First-principles data

| compound | space group | case | method | remark | result |
|---|---|---|---|---|---|
| La3Mn2Sb3O14 | R-3m, no. 166 | - | HSE06 hybrid DFT | - | atomic volume 13.3 Å^3/atom |
| Pd13Ag3 | Amm2, no. 38 | - | r2SCAN meta-GGA | - | mean atoms-in-molecules (AIM) basin volume for Pd 15.4 Å3; mean atoms-in-molecules (AIM) basin volume for Ag 14.9 Å3 |
| Cs2CaH4 | I4/mmm, no. 139 | - | r2SCAN meta-GGA | - | frequency ω of the strongest infrared-active mode 503 cm-1; band strength A of the most intense IR absorption 3979 km/mol; total intensity of the IR-active modes 12234 km/mol; maximum polar LO phonon wavenumber 1104 cm-1 |
| YZnNiSn2 | I-4m2, no. 119 | fixed YZnNiGe2 cell | HSE06 hybrid DFT | - | theoretical band gap 0.00 eV |
| NaIn2VCl6 | Pnnm, no. 58 | - | r²SCAN+U+rVV10 | - | mean atomic spin moment of vanadium including its induced spin density 2 μ_B |
| MAX-phase V2GaC(10-10) | - | terminated by half a plane of C over V2Ga | r2SCAN meta-GGA | - | work function Φ 4.75 eV |
| CaAgTaS4 | Cmcm, no. 63 | - | r²SCAN+rVV10 | without LO-TO splitting | highest optical phonon frequency at Γ 457 cm-1 |
| ZnPbBiSb | Cc, no. 9 | - | DFT (PBEsol) | - | atomic volume 33.8 Å^3/atom |
| U3Co2Si7 | Cmmm, no. 65 | - | r2SCAN meta-GGA | - | crystal density 8.69 g cm⁻³; energy above the lowest-energy combination of other phases -2 meV per atom; cohesion energy 5.38 eV/atom; density of states at the Fermi level 0.52 per eV per atom |
| Al4C2SeS | I-4, no. 82 | - | r²SCAN shifted to the HSE06 gap | - | n_∞ 2.48; ε_∞ 6.13; refractive index n (λ = 589 nm) 2.59; birefringence Δn at long wavelengths 0.068; 589 nm birefringence 0.078; lowest photon energy with direct absorption coefficient α_dir ≥ 1 μm⁻¹ 3.79 eV |
| SrZr(BO3)2 | R-3c, no. 167 | - | r2SCAN meta-GGA | - | magnetic moment per atom 0.00 μB/atom |
| LuCu2O4 | I41/a, no. 88 | - | r2SCAN meta-GGA | - | shear modulus μ 75.9 GPa; Young's modulus E 200 GPa; Poisson coefficient 0.32; crystal density 8.26 g cm⁻³; B 180 GPa; universal anisotropy factor A_U 0.75 |
| BaCrSe2F | P21/m, no. 11 | - | r2SCAN meta-GGA | - | average on-site force constant of Ba 81 N/m; average on-site force constant of Cr 176 N/m; average on-site force constant of Se 98 N/m; average on-site force constant of F 95 N/m |
| Sr2Cu2O5 | Pbam | electrons | r²SCAN + spin-orbit coupling | The undoped crystal's own electrons and holes change the coefficient by 10 μV/K or more up to 10²¹ per cm³ at 300 K, up to 10²¹ at 600 K and up to 10²¹ at 900 K, and the second set's often at heavier doping and lower temperature too. Those values hang on the overlap, and on giving electrons and holes the same relaxation time. r2SCAN can close a real gap | peak τ-scaled power factor σS²/τ at 300 K 3.1 ×10¹⁰ W/(m K² s); peak τ-scaled power factor σS²/τ at 600 K 7.2 ×10¹⁰ W/(m K² s); peak τ-scaled power factor σS²/τ at 900 K 10 ×10¹⁰ W/(m K² s) |
| Co2NiZn8 | Immm, no. 71 | - | r2SCAN meta-GGA | - | electron occupation of the 3d subshell per cobalt atom 8.0; occupied Co 3d band centre relative to E_F -2.50 eV; electron occupation of the 3d subshell per nickel atom 9.1; occupied Ni 3d band centre relative to E_F -1.93 eV; electron occupation of the 3d subshell per zinc atom 10; occupied Zn 3d band centre relative to E_F -7.75 eV |
| NdOs2Al2B | P4/mmm, no. 123 | - | HSE06 hybrid DFT | - | near-Fermi-level density of states (DOS, window half-width ≈ 0.2 eV) 0.817 states/eV per atom; spin polarization near the Fermi level 61.75 %; maximum atom-resolved spin moment 3.363 μ_B |
| tricadmium silicate (Cd3SiO5) | P4/nmm, no. 129 | oxygen vacancy defect, 2c site at fractional coordinates (0.25, 0.25, 0.89), growth optimized for forming this defect | r²SCAN with HSE06 band edges | further charges may be stable | defect formation energy ΔH_D,q (q = +2, E_F = E_V) -3.56 eV; defect formation energy ΔH_D,q (q = +1, E_F = E_V) -1.64 eV; defect formation energy ΔH_D,q (q = 0, E_F = E_V) 0.34 eV |
| Na16Ba6N | Im-3m | - | r2SCAN meta-GGA | - | atomic volume 41.9 Å^3/atom |
| ZrNbSi | I4/mmm, no. 139 | spin-orbit: if heavy | r2SCAN meta-GGA | - | ω_log 21.4 meV; λ_ep⟨(ħω)²⟩ in r²SCAN, including any correction for spin–orbit coupling 221 meV² |
| ZnCdC2N4 | R-3m, no. 166 | 1/1 superlattice | r²SCAN+D3(BJ) | - | atomic volume 11.8 Å^3/atom |
| TbIrSi | Pnma, no. 62 | - | r2SCAN meta-GGA | - | Im ε_inter at ħω = 3 eV 13; Im ε_inter at ħω = 5 eV 8.9 |
| Ti3B3N | Cmcm, no. 63 | - | r2SCAN meta-GGA | - | ρλ figure of merit along the worst transport axis 32.6 ×10⁻¹⁶ Ω m² |
| Ag2HgGeTe4 | I-4, no. 82 | T/K = 300 | r²SCAN+rVV10 | - | frequency at which the normalised accumulated lattice thermal conductivity for 100 nm crystallites reaches 50% 31 cm-1; frequency at which the normalised accumulated lattice thermal conductivity for 100 nm crystallites reaches 90% 81 cm-1 |
| BaSrMg2Bi4 | I4mm | - | r²SCAN+rVV10 | - | CIELAB lightness 62; CIELAB a* -3; b* (CIELAB color) -14; chroma C* 14 |
| R-3c AlF3(01-12) on Pca21 ZrO2(110) | - | - | r²SCAN+rVV10 with HSE06 band edges | - | valence band offset of the film with respect to the substrate -4.58 eV; conduction band offset of the film with respect to the substrate 0.663 eV |
| LaGa | Pm-3m, no. 221 | - | r2SCAN meta-GGA | - | reflectance dip wavelength 630 nm; dip reflectance 58 % |
| Pt5Zn2Al(100) | Pbam, no. 55 | film thickness 13.5 Å | r²SCAN+SOC | doubtful: it includes the strain energy of another functional's geometry | γ_surf 1.95 J/m² |
| BaAgSb | P63/mmc, no. 194 | manganese replacing silver, at the defect's most favorable μ limit | r²SCAN+rVV10 with HSE06 band edges | - | defect formation energy ΔH_D,q (q = -1, E_F = E_V) 1.23 eV; defect formation energy ΔH_D,q (q = -2, E_F = E_V) 2.10 eV |
| YZr2Zn | Immm, no. 71 | - | r2SCAN meta-GGA | - | average QTAIM charge of Y 1.35 e; average QTAIM charge of Zr 0.09 e; average QTAIM charge of Zn -1.52 e |
| NaAgCa2Br6 | R3, no. 146 | - | r²SCAN+rVV10 | - | n-type DOS effective mass 0.38 m0; effective density of states for electrons at T = 300 K 5.9e+18 per cm³; energy difference between the first and second conduction bands 1.25 eV; effective hole mass 7.8 m0; DOS effective mass m*_DOS (holes) 11 m0; valence band effective density of states N_v at 300 K 9.8e+20 per cm³ |
| VMo2Al | Ama2, no. 40 | - | r2SCAN meta-GGA | - | magnitude of the Al quadrupole coupling constant 0.892 MHz; highest zero-field quadrupole resonance frequency of the Al nuclei 0.242 MHz |
| CaMg2In8 | C2/m | - | r2SCAN meta-GGA | - | unscreened intraband plasma energy 6.11 eV; minimum unscreened plasma energy over polarizations 5.75 eV; ħω of the lowest plasmon 11.30 eV; plasmonic quality factor −ε_1/ε_2 at 633 nm 1.6; solar absorptivity of the opaque material 16 %; light transmittance τ_v of a 10 nm layer 15 % |